With r2SCANh, we obtain for Fr2MoOI5 (space group I4mm) (-1.5% uniaxial strain along [110]) (remark: not the ground state) a net magnetic moment μ of 0.11 μB per atom.
With LDA, we obtain for PtNi5 (space group P-6m2) (on the lattice of CoNi5) a net magnetic moment μ of 0.54 μB per atom.
Calculations on LaTh4As5 (space group C2/m) with r2SCAN yield a net magnetic moment μ of 0.00 μB per atom.
Calculations on YSc3Zr2 (space group Cmcm) with r2SCAN yield a net magnetic moment μ of 0.00 μB per atom.
With r2SCAN+rVV10, we obtain for Ba2BiCuS5 (space group Cmc21) a net magnetic moment μ of 0.00 μB per atom.
With r2SCAN, we obtain for SrLaAlTiO6 (space group R3) a net magnetic moment μ of 0.00 μB per atom.
Calculations on orthorhombic La2CoO4 (space group Cmce) with r2SCAN yield a net magnetic moment μ of 0.00 μB per atom.
With r2SCAN+U, we obtain for Mg2MnO3 (space group P-3m1) a net magnetic moment μ of 0.00 μB per atom.